Simulation summary

We ran GGA-PBEsol on Zn2Ta3NbN8 in R-3m and found that its volume of the unit cell (hexagonal axes) is 493.3 Å³, its number of atoms in the cell is 42 and its volume per atom is 11.75 Å³.